NdAlSi2 (P-3m1, #164) by HISS => unit-cell volume 163.5 Å³, number of atoms in the cell 8